* SrGe4O9 in P321, O 1s core level: HSE06 hybrid DFT binding energy from the valence band top 527.08 eV